Computed values

We ran r2SCAN on ZrPt2Cu (space group P4/mmm) and found that its mean interband ε2 from 800 to 2500 nm is 11.
We ran r2SCAN+rVV10 on Y4AgTe3 (space group Cmmm) and found that its mean interband ε2 from 800 to 2500 nm is 21.
When Y2Pd14B5 (space group I41/amd) is calculated with r2SCAN, the mean interband ε2 from 800 to 2500 nm is 42.
We ran r2SCAN+rVV10 on NbBS (space group P-3m1) and found that its mean interband ε2 from 800 to 2500 nm is 19.
When Zr2GeN (space group P63/mmc) is calculated with r2SCAN, the mean interband ε2 from 800 to 2500 nm is 31.
When Ta2V3Al (space group R-3m) is calculated with r2SCAN, the mean interband ε2 from 800 to 2500 nm is 53.
When Hf3Ni2RhAl3 (space group P-62m) is calculated with r2SCAN, the mean interband ε2 from 800 to 2500 nm is 26.
When RbRhAs (space group P4/nmm) is calculated with r2SCAN+rVV10, the mean interband ε2 from 800 to 2500 nm is 12.
We ran r2SCAN on TaFe5 (space group Cmmm) and found that its mean interband ε2 from 800 to 2500 nm is 33.
When Ag2Au (space group Cmcm) is calculated with r2SCAN, the mean interband ε2 from 800 to 2500 nm is 23.
We ran r2SCAN on AuRhSnS3 (space group Cmcm) and found that its mean interband ε2 from 800 to 2500 nm is 12.
We ran r2SCAN on ZrRh2Zn (space group P4/mmm) and found that its mean interband ε2 from 800 to 2500 nm is 31.